Q: What does phonons alone in PBEsol, at 300 K, with spin-orbit coupling give for B2 ScIr in Pm3̄m, no. 221?
A: The phonon-limited resistivity at 300 K, with spin-orbit coupling is 4.74 μΩ cm and the mean free path of electrons at 300 K, with spin-orbit coupling is 82.2 nm.